Calculated properties

PdAgAu<sub>2</sub> [Fm-3m] by r²SCAN => unscreened Drude ħω_p 6.80 eV, negative of the ratio of the real to the imaginary part of the permittivity at 633 nm 0.53, solar absorptance at zero transmittance 32 %, visible light transmittance of a 10 nm film 33 %, avg. Im ε<sub>inter</sub> for λ from 800 to 2500 nm 22
Sc<sub>3</sub>NiRu<sub>2</sub>In<sub>3</sub> [P-62m] by r²SCAN => unscreened Drude ħω_p 3.42 eV, minimum principal-axis bare plasma energy ħω_p,min 2.92 eV, lowest bulk plasmon energy 13.06 eV, solar absorptance at zero transmittance 40 %, visible light transmittance of a 10 nm film 26 %, hyperbolic window width 0.00 eV
Sn<sub>3</sub>IrS<sub>8</sub> [C2/m] by r²SCAN+rVV10 => unscreened Drude ħω_p 1.63 eV, minimum principal-axis bare plasma energy ħω_p,min 1.13 eV, lowest bulk plasmon energy 19.95 eV, solar absorptance at zero transmittance 71 %, visible light transmittance of a 10 nm film 64 %, hyperbolic window width 0.00 eV
LaY2S3 [P-3m1] by r²SCAN => unscreened Drude ħω_p 5.74 eV, minimum principal-axis bare plasma energy ħω_p,min 5.65 eV, lowest bulk plasmon energy 2.92 eV, above-plasmon transparency window width 0.00 eV, negative of the ratio of the real to the imaginary part of the permittivity at 633 nm 2.6, solar absorptance at zero transmittance 27 %
Rh<sub>3</sub>Zn<sub>3</sub>Ga [Cmmm] by r²SCAN => unscreened Drude ħω_p 5.25 eV, minimum principal-axis bare plasma energy ħω_p,min 4.95 eV, lowest bulk plasmon energy 13.88 eV, negative of the ratio of the real to the imaginary part of the permittivity at 633 nm 0.15, solar absorptance at zero transmittance 42 %, visible light transmittance of a 10 nm film 29 %
Ni4InSi [Pmc21] by r²SCAN => unscreened Drude ħω_p 2.86 eV, minimum principal-axis bare plasma energy ħω_p,min 2.31 eV, lowest bulk plasmon energy 17.25 eV, negative of the ratio of the real to the imaginary part of the permittivity at 633 nm 0.30, solar absorptance at zero transmittance 40 %, visible light transmittance of a 10 nm film 30 %
Sc<sub>2</sub>ZrGaC [P4/mmm] by r²SCAN => unscreened Drude ħω_p 3.18 eV, minimum principal-axis bare plasma energy ħω_p,min 2.90 eV, lowest bulk plasmon energy 0.81 eV, above-plasmon transparency window width 0.23 eV, solar absorptance at zero transmittance 53 %, visible light transmittance of a 10 nm film 18 %
Sr<sub>2</sub>CaAu [Cmcm] by r²SCAN => unscreened Drude ħω_p 3.15 eV, minimum principal-axis bare plasma energy ħω_p,min 2.50 eV, lowest bulk plasmon energy 3.62 eV, above-plasmon transparency window width 0.00 eV, negative of the ratio of the real to the imaginary part of the permittivity at 633 nm 1.1, solar absorptance at zero transmittance 33 %